Cd1 Ga1 La1 in P6₃/mmc, no. 194 by HISS → unit cell volume 154.5 Å³, number of formula units Z 2
Ta1 V1 in Pm3̄m, no. 221 by MACE-MPA-0 (machine-learned potential) → unit cell volume (2 atoms) 31.39 Å³
Cu3 Ga2 Sn1 in Amm2, no. 38 by r2SCAN → cell volume 185.6 Å³, number of atoms in the cell 12
C3 Si5 in P4̄3m, no. 215 by r2SCAN+rVV10 → volume of the conventional unit cell 99.84 Å³, number of formula units Z 1
Ni2 Rh1 Y1 in C2/m, no. 12 by r2SCAN → unit cell volume (Z = 2) 119.0 Å³
Cu2 Mg1 in I4/mmm, no. 139 by PBE → cell volume 85.66 Å³, number of formula units Z 2
C₄H₆Se₄ in P2₁/c, no. 14 by rVV10 → conventional cell volume 369.0 Å³, number of atoms in the cell 28
Br1 I5 In1 Na1 Sr2 in P1, no. 1 by MACE-MPA-0 (machine-learned potential) → unit cell volume (10 atoms) 451.2 Å³
Cl6 Cr1 Sn1 Tl1 in P312, no. 149 by r2SCAN+U+rVV10 → volume of the conventional unit cell (Z = 1) 263.5 Å³
Eu3In2C2 in I4/mmm by r2SCAN → cell volume (14 atoms) 354.2 Å³
Ba1 La1 Sr8 Zn2 in I4/mmm, no. 139 by r2SCAN+SOC → unit-cell volume (24 atoms) 1095 Å³, volume per atom 45.63 Å³
Al1 Bi4 In4 P1 in I4̄m2, no. 119 by r2SCAN+SOC → volume of the unit cell (Z = 2) 692.1 Å³, volume per atom 34.60 Å³
ScInO3 in C2/m by PBE → cell volume V 261.2 Å³, number of atoms in the cell 20
BaSrBiBr in R-3m by optB88-vdW → unit-cell volume (hexagonal axes, 24 atoms) 1005 Å³
Ag1 La1 Se1 Te1 in R3̄m, no. 166 by PBEsol → conventional cell volume (hexagonal axes) 676.7 Å³, number of formula units Z 6
MnRhSb in F-43m by r2SCAN+rVV10 → volume of the unit cell (12 atoms) 224.4 Å³